Formula	Space group	System	Method	Remark	Result
Ca2Rh2Ga3Sn(100) surface	Cm	outermost layer Ca, subsurface Sn	r2SCAN meta-GGA	-	electron work function 2.80 eV
CaP3O9	C2221	-	r2SCAN meta-GGA	-	formation energy -2.38 eV/atom
largely disordered Ba3Pt on amorphous ZrO2	-	-	r2SCAN meta-GGA	a learned potential made the glass; this method failed its lab check	eWF 3.396 eV
LaUO2Cl2	P4mm	-	r2SCAN+U	-	formation energy -3.26 eV/atom
NiPtAl2	P4/mmm	-	r2SCAN meta-GGA	-	Ni 3d PDOS at E_F (states/eV/Ni atom) 0.58; Pt 5d PDOS at E_F (states/eV/Pt atom) 0.29; Al 3p PDOS at E_F (states/eV/Al atom) 0.25
tetragonal iron(II) chromite	-	-	r2SCAN+U	-	rms vibrational amplitude of iron in the c direction at 298 K 0.065 Å; rms thermal displacement of Fe atoms normal to the c axis at 298 K 0.085 Å; rms vibrational amplitude of chromium in the c direction at 298 K 0.057 Å; rms thermal displacement of Cr atoms normal to the c axis at 298 K 0.058 Å; rms vibrational amplitude of oxygen in the c direction at 298 K 0.067 Å; rms thermal displacement of O atoms normal to the c axis at 298 K 0.068 Å
LiGeSbO5	C2/c	-	r2SCAN meta-GGA	has imaginary modes; without LO-TO splitting	highest Γ-point phonon frequency 871 1/cm
Zr5CuSn3	P6_3/mcm	-	r2SCAN meta-GGA	-	% change in a per 1% change in cell volume 0.31; percentage change in lattice constant c for a volume change of 1% 0.38
AlCl3	C2/m	electrons	HSE06+SOC	-	thermoelectric power (TEP) at room temperature with doping of 1e+18 per cubic centimetre -561 μV/K; thermoelectric power (TEP) at room temperature with doping of 1e+19 per cubic centimetre -364 μV/K; thermoelectric power (TEP) at room temperature with doping of 1e+20 per cubic centimetre -182 μV/K; thermoelectric power (TEP) at room temperature with doping of 1e+21 per cubic centimetre -66 μV/K
Sr2TeBr2	R-3m	+1.5% uniaxial strain along [0001]	DFT-LDA	-	lowest q = 0 optical phonon frequency ν_opt (minus sign if imaginary) 55.35 1/cm
W2Fe	I4/mcm	-	r2SCAN meta-GGA	-	EFG V_zz (W) -6.88 ×10²¹ V/m²; asymmetry parameter of the electric field gradient at W 0.08; EFG V_zz (Fe) 0.65 ×10²¹ V/m²; asymmetry parameter of the electric field gradient at Fe 0.00
ZnFeGaO4	Imma	-	r2SCAN+U	-	rms atomic displacement of zinc per Cartesian direction at 0 K 0.040 Å; rms atomic displacement of iron per Cartesian direction at 0 K 0.039 Å; rms atomic displacement of gallium per Cartesian direction at 0 K 0.036 Å; rms atomic displacement of oxygen per Cartesian direction at 0 K 0.051 Å
WO2Cl2 (tungsten dioxydichloride)	Pmc2_1	vanadium dopant on a W site, in equilibrium with the phases into which the crystal would decompose	r2SCAN+rVV10 with HSE06 band edges	further charges may be stable	defect formation energy E^f for a mid-gap Fermi level 2.69 eV
Y4PTe3(010) surface	Cmmm	outermost layer Y, subsurface 2 Te	r2SCAN+rVV10	-	electron work function 2.97 eV
KBiP2S7	P2_1/c	-	r2SCAN+rVV10	-	magnitude of the Bi quadrupole coupling constant 106 MHz; Bi NQR frequency ν_NQR (highest line) 17.1 MHz
In3AlP4	R3m	-	PET-OMat-S (machine-learned potential)	-	mean atomic volume 24.9 Å3/atom